Computed values

We ran r2SCAN on Pd2Ni2Ti3As4 in Pm (remark: metallic, and in good metals electrons carry most of the heat) and found that its bulk over shear modulus is 2.45, its longitudinal sound speed is 5.47 km/s, its transverse sound speed is 2.81 km/s, its mean sound speed is 3.15 km/s, its Debye temperature is 375 K and its minimum lattice thermal conductivity is 0.99 W/(m K).

We ran r2SCAN on HfN deposited on InGaAs2(110) and found that its interface energy is 1.44 J/m².

When Pt5CaP2 in Immm is calculated with r2SCAN, the absorption of a small sphere in water (400 to 700 nm) is 17 μm²/μm³ and the absorption of a small sphere in water (700 to 1350 nm) is 6.9 μm²/μm³.

We ran HSE06 on La2SbTe in R3m and found that its formation energy is -1.64 eV/atom.

We ran r2SCAN on Ti2Zr3Pb5O15 in Cmm2 and found that its hole mass (along a) is 0.49 m_e, its hole mass (along b) is 0.52 m_e and its hole mass (along c) is 1.2 m_e.

When Pd6Ba5 in Cmmm is calculated with r2SCAN, the reflectance (450 nm) is 40 %, the reflectance (550 nm) is 41 %, the reflectance (633 nm) is 42 % and the reflectance (650 nm) is 42 %.

We ran PET-MAD-S 1.6 (machine-learned potential) on GaLi2 in Cmcm (+1% [010] uniaxial strain) and found that its lowest optical phonon at the zone centre (negative if imaginary) is 78.69 cm⁻¹.

When Ga5Au2Mg4 in P2/m is calculated with r2SCAN, the elastic constant (C44) is 31.8 GPa, the elastic constant (C55) is 31.5 GPa, the elastic constant (C66) is 28.4 GPa, the elastic constant (C15) is -9.8 GPa, the elastic constant (C25) is 1.0 GPa and the elastic constant (C35) is 5.0 GPa.

We ran r2SCAN on GaInCu2S4 in I-4 and found that its elastic constant (C11) is 104 GPa, its elastic constant (C12) is 64.8 GPa, its elastic constant (C13) is 66.7 GPa, its elastic constant (C33) is 107 GPa, its elastic constant (C44) is 45.4 GPa and its elastic constant (C66) is 44.7 GPa.

We ran r2SCAN on V3Hf2Ge in P63/mmc and found that its electrons per atom (filled shells, Hf 5d) is 3.0, its band centre from the Fermi level (filled shells, Hf 5d) is -1.66 eV, its electrons per atom (filled shells, V 3d) is 3.9, its band centre from the Fermi level (filled shells, V 3d) is -1.37 eV, its electrons per atom (filled shells, Ge 4s) is 1.4 and its band centre from the Fermi level (filled shells, Ge 4s) is -9.25 eV.

When LaMn3Cr4O12 in Im-3 is calculated with r2SCAN+U, the shear modulus is 114 GPa and the Young's modulus is 290 GPa.

When Mn2VSe4 in C2/m is calculated with r2SCAN, the states at the Fermi level is 0.40 per eV per atom.

We ran r2SCAN on Zn3Pt4Ta in P4/mmm and found that its calculated band gap is 0.00 eV.

When Mo2W in Fd-3m is calculated with r2SCAN, the volume is 16.1 Å³/atom.

We ran r2SCAN on La3CuSnSe7 in P63 and found that its calculated smallest direct gap is 1.633 eV.

When Co2TeO3Br2 in Pccn is calculated with r2SCAN+U+rVV10, the calculated band gap is 3.13 eV.

We ran HSE06 on InSc6S4 in Cmcm and found that its calculated band gap is 0.00 eV.

When Pd8PtAl2 in C2/m is calculated with r2SCAN, the mean interband ε2 from 800 to 2500 nm is 53.

When Na3(CO3)Cl in R-3c is calculated with r2SCAN + spin-orbit coupling, the valence spin splitting is 0.00 meV, the valence spin splitting coefficient α is 0.00 eV Å, the conduction spin splitting is 0.00 meV and the conduction spin splitting coefficient α is 0.00 eV Å.

We ran r2SCAN on Co2Y3B2N3 in I4/mmm and found that its unscreened plasma energy of free electrons is 2.47 eV, its least unscreened plasma energy over polarisations is 1.94 eV, its lowest plasmon is 13.04 eV, its sunlight absorbed by an opaque piece is 59 %, its daylight through a 10 nm film is 41 % and its width of hyperbolic range is 0.00 eV.

We ran r2SCAN+rVV10 with HSE06 band edges on a hexagonal SrIn2P2(10-10)/cubic BaSnO3(110) stack and found that its valence offset (film less substrate) is 3.17 eV and its conduction offset (film less substrate) is 1.59 eV.

When AlCo2O4 in Imma is calculated with r2SCAN+U, the elastic constant (C11) is 361 GPa, the elastic constant (C12) is 106 GPa, the elastic constant (C13) is 164 GPa, the elastic constant (C22) is 356 GPa, the elastic constant (C23) is 177 GPa and the elastic constant (C33) is 296 GPa.

When CuZn4(TeO3)4Cl2 in P-1 is calculated with r2SCAN+U, the magnetisation is 0.031 T.

When PdNaH2 in P4/mmm is calculated with r2SCAN, the states at the Fermi level per eV per atom of its element (Pd 4d) is 0.19 and the states at the Fermi level per eV per atom of its element (H 1s) is 0.078.